Simulation summary

At the PBEsol+DMFT level, Ti₃Mn₂Fe [P4/mmm] (-1.5% (001) biaxial strain) shows an electronic heat capacity coefficient γ of 12.696 mJ/(mol K²).